1. monoclinic cadmium pyrovanadate (space group C2/m, No. 12): DFT-HSE06 computed direct band gap 4.21 eV, computed band gap with SOC 3.95 eV